Simulation summary

We ran the study of adsorption in HSE06 (starting from r²SCAN's structures) on a rhombohedral Ga2Sm2Te(01-15) slab [#166] and found that its adsorption energy of O by HSE06 is -1.32 eV, its adsorption energy of S by HSE06 is -2.14 eV and its adsorption energy of O less that of S by HSE06 is 0.82 eV.